Hf$_{4}$ZnGeC$_{2}$ (P$\bar{6}$m2, No. 187) by r2SCAN meta-GGA => average interband ε₂ between 800 and 2500 nm 38